| Compound | Symmetry | System | Functional | Result |
|---|---|---|---|---|
| ordered In₀.₅Ga₀.₅AlO₃ | C2/c | - | DFT-r2SCAN | energy above hull (E_hull) 104 meV per atom; cohesive energy (E_coh) 5.48 eV atom⁻¹; density 4.79 g/cm³ |
| C₁₆H₁₂N₂S₃ | P-1 | - | r2SCAN+rVV10 shifted to the HSE06 gap | 589 nm refractive index along an indicatrix axis inclined at 33° to b 1.71; refractive index at 589 nm for light polarized at 21° to a 2.02; refractive index at 589 nm at 13° to the c axis 2.15 |
| HfLiRbS₃ | Cmcm | substitutional Dy impurity at the Li site (Dy_Li), in the growth limit that most favours this defect | r2SCAN with HSE06 band edges | ΔEf(q = +2) with the Fermi energy at the VBM -1.55 eV |
| Zn₃AuY | Cmcm | - | DFT-r2SCAN | main component Vzz of the EFG tensor at Y 6.25 ×10²¹ V/m²; (Vxx − Vyy)/Vzz at the Y site 0.01 |
| MnBe₂BaF₈ | C2/m | - | r2SCAN+U shifted to the HSE06 gap | direct absorption edge (α = 1 μm⁻¹) 7.62 eV; computed E_onset − Eg 1.78 eV; direct absorption edge (α = 10 μm⁻¹) 9.69 eV; direct contribution to the absorption coefficient at 589 nm 0.00 per μm; ideal solar conversion efficiency of a 0.5 micron thick PV cell without phonon-assisted absorption 0.0 % |
| AlFe₂ | Pnma | - | DFT-r2SCAN | D(EF) 0.49 per eV per atom |
| InNiAg₂F₈ | P2/m | - | r2SCAN+U | density 5.21 g/cm³ |
| BiSn₃Cu₄ | Pmm2 | substitutional Sb impurity at the Sn site (Sb_Sn) (site 3 of 3), dopant: Sb, 8.33% | DFT-PBEsol | density of states within about 0.4 eV of the Fermi energy 0.360 states/eV per atom |
| C₆H₁₀Cl₄N₂Pt | P2₁/c | - | r2SCAN+rVV10 shifted to the HSE06 gap | direct absorption edge (α = 1 μm⁻¹) 3.61 eV; computed E_onset − Eg 0.09 eV; direct absorption edge (α = 10 μm⁻¹) 4.23 eV; direct contribution to the absorption coefficient at 589 nm 0.00 per μm; ideal solar conversion efficiency of a 0.5 micron thick PV cell without phonon-assisted absorption 0.8 % |
| Cs3Sc(AsO4)2 | P-3m1 | - | DFT-r2SCAN | energy above hull (E_hull) 0.0 meV per atom; cohesive energy (E_coh) 4.63 eV atom⁻¹; density 4.78 g/cm³ |
| CaLaFeO4 | P4/nmm | - | DFT-HSE06 | computed electronic band gap 3.78 eV |
| Au₅Ag₁₂Cu | C2/m | - | DFT-r2SCAN | main component Vzz of the EFG tensor at Cu -1.33 ×10²¹ V/m²; (Vxx − Vyy)/Vzz at the Cu site 0.21; magnitude of the Cu quadrupole coupling constant 7.08 MHz; Cu NQR frequency ν_NQR (highest line) 3.57 MHz |